Computed values

When BaAlSn (No. 187) is calculated with DFT (r2SCAN), the states at the Fermi level is 0.45 per eV per atom.